Computed values

Formula	Symmetry	Method	ε_2^inter(3 eV)	ε_2^inter(5 eV)
PtAgB	R-3m	r²SCAN	11	6.8